First-principles data

Task: estimate the r2SCAN result for CaLa4Y2 (R-3m).
Answer: magnetic moment 0.00 μB/formula unit

Q: What does r2SCAN give for Ni4FeS4 (P4mm)?
A: The total spin moment per formula unit is 0.00 μB.

Task: estimate the r2SCAN result for Ni2Ir (Immm).
Answer: total magnetic moment per formula unit 2.4 μB

Task: estimate the r2SCAN+U+rVV10 result for Tl2NiCoCl6 (P2_1/c).
Answer: magnetic moment 0.00 μB/formula unit

Task: estimate the r2SCAN result for SrNiSb (I41md).
Answer: net moment 0.00 μB/formula unit

Task: estimate the r2SCAN+rVV10 result for K2CoIO6 (R3).
Answer: total magnetic moment per formula unit 0.00 μB

Task: estimate the r2SCAN result for Mg4Ru7Ge6 (Im-3m).
Answer: net moment per formula unit 5.28 μB

Task: estimate the r2SCAN+D4 result for La3Pt4 (R-3).
Answer: magnetic moment per formula unit 0.00 μB

Task: estimate the r2SCAN result for Fe6UO12 (R-3).
Answer: magnetic moment per formula unit 0.00 μB

Task: estimate the r2SCAN result for Li5AsS4Cl2 (Amm2).
Answer: magnetic moment 0.00 μB/formula unit

Task: estimate the PBEsol result for SrIr4B4 (P4_2/n).
Answer: M_tot per f.u. 0.00 Bohr magnetons

Task: estimate the r2SCAN+U result for Mn2Cr3O8 (C2/m).
Answer: total spin moment per formula unit 16.00 μB